Simulation summary

When cubic ScCo₂Sb (Fm3̄m, No. 225) is calculated with r2SCAN, the atomic volume is 14.8 Å³ per atom.
We ran LDA on half-Heusler lithium zinc arsenide (P = 3 GPa) and found that its atomic volume is 15.6 Å³ per atom.
We ran r2SCAN on Hf3Zr2O10 (R-3m) and found that its atomic volume is 10.8 Å³ per atom.
We ran MACE-MPA-0 (machine-learned potential) on Hf2SiC (P63/mmc) and found that its atomic volume is 15.6 Å³ per atom.